Calculated properties

r²SCAN gives PtMo (Pmma) a field gradient Vzz (Mo) of -5.30 ×10²¹ V/m², a field gradient's asymmetry (Mo) of 0.19, a quadrupole coupling size (Mo) of 2.82 MHz and a highest NQR line (Mo) of 0.840 MHz.
r2SCAN+rVV10 gives K4N2Br3 (C2/c) a field gradient Vzz (N) of 9.87 ×10²¹ V/m², a field gradient's asymmetry (N) of 0.05, a quadrupole coupling size (N) of 4.88 MHz and a highest NQR line (N) of 3.72 MHz.
r²SCAN gives ZnPdRhV (P4mm) a field gradient Vzz (V) of 0.84 ×10²¹ V/m², a field gradient's asymmetry (V) of 0.10, a quadrupole coupling size (V) of 1.06 MHz, a highest NQR line (V) of 0.227 MHz, a field gradient Vzz (Rh) of 3.63 ×10²¹ V/m² and a field gradient's asymmetry (Rh) of 0.22.
r²SCAN predicts that Al3Cu2CoZr2Hf (Amm2) has a field gradient Vzz (Hf) of -12.5 ×10²¹ V/m², a field gradient's asymmetry (Hf) of 0.15, a quadrupole coupling size (Hf) of 1022 MHz, a highest NQR line (Hf) of 218 MHz, a field gradient Vzz (Zr) of -4.99 ×10²¹ V/m² and a field gradient's asymmetry (Zr) of 0.43.
r²SCAN gives Fe3ZnB2 (C2/m) a field gradient Vzz (Zn) of -3.70 ×10²¹ V/m², a field gradient's asymmetry (Zn) of 0.14, a quadrupole coupling size (Zn) of 10.9 MHz and a highest NQR line (Zn) of 3.26 MHz.
r²SCAN gives AuTiHf2N (P4/mmm) a field gradient Vzz (Ti) of -8.08 ×10²¹ V/m² and a field gradient's asymmetry (Ti) of 0.01.
r²SCAN predicts that Ti3CNS (P-3m1) has a field gradient Vzz (S) of 3.21 ×10²¹ V/m², a field gradient's asymmetry (S) of 0.00, a quadrupole coupling size (S) of 5.38 MHz and a highest NQR line (S) of 2.69 MHz.
r²SCAN gives InAg2Y2 (P4/mbm) a field gradient Vzz (Y) of -3.93 ×10²¹ V/m², a field gradient's asymmetry (Y) of 0.90, a field gradient Vzz (Ag) of 6.19 ×10²¹ V/m², a field gradient's asymmetry (Ag) of 0.63, a field gradient Vzz (In) of 8.61 ×10²¹ V/m² and a field gradient's asymmetry (In) of 0.00.
r²SCAN predicts that La2YbRhO6 (P21/c) has a field gradient Vzz (La) of -12.5 ×10²¹ V/m², a field gradient's asymmetry (La) of 0.24, a quadrupole coupling size (La) of 62.5 MHz, a highest NQR line (La) of 13.3 MHz, a field gradient Vzz (Rh) of 2.07 ×10²¹ V/m² and a field gradient's asymmetry (Rh) of 1.
r²SCAN gives In2Ba6N (Fm-3m) a field gradient Vzz (Ba) of -6.85 ×10²¹ V/m², a field gradient's asymmetry (Ba) of 0.00, a quadrupole coupling size (Ba) of 39.1 MHz, a highest NQR line (Ba) of 19.5 MHz, a field gradient Vzz (In) of 0.00 ×10²¹ V/m² and a field gradient Vzz (N) of 0.00 ×10²¹ V/m².
r²SCAN gives BiAu6AgBa2 (C2/m) a field gradient Vzz (Bi) of 67.7 ×10²¹ V/m², a field gradient's asymmetry (Bi) of 0.85, a quadrupole coupling size (Bi) of 691 MHz and a highest NQR line (Bi) of 108 MHz.
r²SCAN gives GaTi4Ge7 (I-4m2) a field gradient Vzz (Ga) of -2.79 ×10²¹ V/m², a field gradient's asymmetry (Ga) of 0.00, a quadrupole coupling size (Ga) of 11.6 MHz and a highest NQR line (Ga) of 5.78 MHz.
r²SCAN gives IrCo (C2/m) a field gradient Vzz (Co) of -1.49 ×10²¹ V/m², a quadrupole coupling size (Co) of 15.1 MHz and a highest NQR line (Co) of 3.22 MHz.
r²SCAN predicts that InLa4 (I4/m) has a field gradient Vzz (La) of -11.7 ×10²¹ V/m², a field gradient's asymmetry (La) of 0.33, a quadrupole coupling size (La) of 58.1 MHz, a highest NQR line (La) of 12.3 MHz, a field gradient Vzz (In) of -0.41 ×10²¹ V/m² and a field gradient's asymmetry (In) of 0.00.
r2SCAN+rVV10 predicts that Y5Si2Bi2 (Cmce) has a field gradient Vzz (Si) of 2.22 ×10²¹ V/m², a field gradient's asymmetry (Si) of 0.21, a field gradient Vzz (Bi) of -8.72 ×10²¹ V/m², a field gradient's asymmetry (Bi) of 0.94, a quadrupole coupling size (Bi) of 89.0 MHz and a highest NQR line (Bi) of 13.7 MHz.
r2SCAN+U+rVV10 gives InMnCaBr5 (C2/c) a field gradient Vzz (Ca) of -1.94 ×10²¹ V/m², a field gradient's asymmetry (Ca) of 0.04, a quadrupole coupling size (Ca) of 1.91 MHz, a highest NQR line (Ca) of 0.410 MHz, a field gradient Vzz (Mn) of -1.78 ×10²¹ V/m² and a field gradient's asymmetry (Mn) of 0.39.